DFT results

Crystal & Symmetry & Functional & Remark & Result \\
\hline
Mg2LaZn3 & P6/mmm & r2SCAN & - & unit cell volume 122.1 Å³; number of formula units Z 1 \\
diamond-cubic germanium & - & CHGNet 0.3.0 (machine-learned potential) & - & conventional cell volume 190.9 Å³; number of atoms in the cell 8; volume per atom 23.87 Å³ \\
Be15ZnSi16As32 & I-4, #82 & r2SCANh & - & unit-cell volume 2429 Å³; number of atoms in the cell 128; volume per atom 18.98 Å³ \\
MgY3GaSi & I4/mmm, #139 & r2SCAN & - & conventional cell volume 570.1 Å³; number of atoms in the cell 24 \\
chalcopyrite silver indium ditelluride & - & r2SCAN+D3(BJ) & - & unit cell volume 535.5 Å³; number of formula units Z 4 \\
CsNaThTe3 & P21/m, #11 & r2SCAN+rVV10 & - & unit cell volume 491.4 Å³; number of atoms in the cell 12 \\
SrAuZn2Sn & I4mm, #107 & PET-MAD-S 1.6 (machine-learned potential) & - & unit cell volume 228.1 Å³; number of formula units Z 2 \\
Nb6AlIr & Pm-3 & PET-OMat-S (machine-learned potential) & - & volume of the conventional unit cell (8 atoms) 140.0 Å³ \\
MgAs2 & I4122, #98 & optB86b-vdW & - & volume of the unit cell (12 atoms) 288.8 Å³; volume per atom 24.07 Å³ \\
zinc-blende gallium(III) antimonide & F-43m, #216 & r2SCAN & - & cell volume V 230.6 Å³; number of atoms in the cell 8 \\
BaPbTi2O6 & P4/mmm, #123 & MACE-MPA-0 (machine-learned potential) & - & cell volume 128.5 Å³; number of atoms in the cell 10 \\
ZnNi2Ga & P4/mmm & HSE06 & doubtful: it relaxed to a cell whose proportions differ from the given one's by over 8% & volume of the conventional unit cell (4 atoms) 47.75 Å³ \\
Cs3Au2Br & Immm, #71 & vdW-DF3-opt2 & - & unit-cell volume 557.0 Å³; number of atoms in the cell 12 \\
La3Au3Al4Ga2 & Cm, #8 & PET-OMat-S (machine-learned potential) & - & unit cell volume 541.6 Å³; number of formula units Z 2; volume per atom 22.57 Å³ \\
U2Ni3Al & P63/mmc, #194 & PBEsol & - & unit cell volume 174.7 Å³; number of atoms in the cell 12 \\
WCoSi4 & P4/mmm, #123 & SevenNet-0 (machine-learned potential) & - & unit cell volume 84.97 Å³; number of atoms in the cell 6 \\
Ca2Pt3O8 & R-3m, #166 & PBE & - & conventional cell volume (hexagonal axes) 529.4 Å³; number of atoms in the cell 39 \\
PbC2N2S2 & C2/c, #15 & PBEsol & - & conventional cell volume (Z = 4) 512.7 Å³ \\
YCu2Ga2 & P4/nmm & PET-OMat-S (machine-learned potential) & - & conventional cell volume (Z = 2) 171.8 Å³; volume per atom 17.18 Å³ \\
YCuSe2 & P3m1 & r2SCAN & - & conventional cell volume 92.29 Å³; number of formula units Z 1 \\
Ni3AuIn2 & P6/mmm, #191 & TPSS & - & unit cell volume (Z = 1) 99.82 Å³ \\
AgPSnS4 & Imma, #74 & PET-OMAD-S (machine-learned potential) & - & volume of the conventional unit cell (28 atoms) 572.7 Å³ \\
Ga5N2P3 & R3m & r2SCAN+D3(BJ) & - & conventional cell volume (hexagonal axes) 489.6 Å³; number of formula units Z 3; volume per atom 16.32 Å³ \\
Al3GaSb3Bi & Pmm2, #25 & PET-MAD-S 1.6 (machine-learned potential) & - & unit cell volume 240.5 Å³; number of formula units Z 1 \\